Calculated properties

crystal	symmetry	functional	remark	result
BaLaNi₂P₂	P3̄m1	AM05	-	unit cell volume 119.5 Å³; number of formula units Z 1
Li₅SbO₅	C2/m	DFT (LDA)	-	conventional cell volume 211.5 Å³; number of formula units Z 2
SnSi₄Ge₄C	Cm	GFN1-xTB (tight binding)	-	unit cell volume 413.7 Å³; number of atoms in the cell 20
HAsO3	P-1	r2SCAN+D4	-	volume of the conventional unit cell (Z = 2) 92.70 Å³; volume per atom 9.270 Å³
MnZn2InN	P4/mmm	DFT (PBEsol)	-	unit cell volume 70.54 Å³; number of atoms in the cell 5; volume per atom 14.11 Å³
CaMg₃O₄	Cmmm	DFT (r2SCAN)	-	cell volume (16 atoms) 167.4 Å³
C₃H₉ClSi	P2₁/m	r2SCAN+rVV10+SOC	-	unit-cell volume 301.6 Å³; number of formula units Z 2
K₂AuP	Cmcm	r2SCAN+rVV10	-	conventional cell volume 435.7 Å³; number of atoms in the cell 16
Ti2NCl2	P-3m1	rev-vdW-DF2	-	unit cell volume (5 atoms) 75.70 Å³
C₂N₄O₄Se₃	C2/c	rVV10	-	conventional cell volume (Z = 4) 823.7 Å³
Ga₄NAs₂P	I4̄2m	DFT (PBEsol)	-	unit cell volume (16 atoms) 298.3 Å³
Fr₂CuAgS₄	Amm2	DFT (r2SCAN)	-	conventional cell volume (16 atoms) 613.9 Å³
Sr₂PtAl	R3m	r2SCAN+rVV10	-	unit cell volume (hexagonal axes) 402.5 Å³; number of atoms in the cell 12
ScV2	P6/mmm	DFT (LDA)	-	unit-cell volume (3 atoms) 45.88 Å³
V₂GeC MAX phase	-	DFT (r2SCAN)	-	unit cell volume (Z = 2) 93.92 Å³
Fe₄NiAl₃	Cmmm	DFT (LDA)	doubtful	cell volume (16 atoms) 172.3 Å³; volume per atom 10.77 Å³
Ga₂GeO₅	Cmcm	DFT (r2SCAN)	-	volume of the unit cell (32 atoms) 342.0 Å³; volume per atom 10.69 Å³
Sr15Cu8MgIr8O48	P1	DFT (r2SCAN)	-	volume of the unit cell (80 atoms) 980.0 Å³; volume per atom 12.25 Å³
tetragonal Na₃SbS₄	P4̄2₁c	DFT (r2SCAN)	-	volume of the conventional unit cell (Z = 2) 373.4 Å³
BiSbBr2	C2/m	r2SCAN+D4	-	cell volume V 555.5 Å³; number of formula units Z 4; volume per atom 34.72 Å³
Zn2WO4	C2/c	r2SCAN+U	-	cell volume 374.6 Å³; number of atoms in the cell 28
NbSi₃C₄	R3m	PET-OMAD-S (machine-learned potential)	-	unit cell volume (hexagonal axes, 24 atoms) 270.0 Å³
InY₂Pd₃	P4/mmm	DFT (PBEsol)	-	unit-cell volume (6 atoms) 117.6 Å³
Eu2VMoO8	I-4	DFT (r2SCAN)	-	conventional cell volume 317.0 Å³; number of atoms in the cell 24